Computed values

Calculations on LaLuCO [R3m] with SevenNet-0 (machine-learned potential) yield a unit cell volume (hexagonal axes) of 198.9 Å³ and a number of formula units Z of 3.
Calculations on SnPo [Fm-3m] with r2SCAN+rVV10 yield a unit cell volume (8 atoms) of 269.8 Å³.